Calculated properties

[r2SCAN+rVV10] CdIn2Se4 in I-42m: net magnetic moment = 0.00 μB per formula unit
[r2SCAN+rVV10] La8SiTe7 in Fm-3m: total magnetization per formula unit = 0.00 μB
[r2SCAN+U] MgMn2(PO4)2F2 in P-1: total magnetic moment = 0.00 μB/formula unit
[r²SCAN] Li2PaPuO6 in R-3: magnetic moment per formula unit = 3.0 μB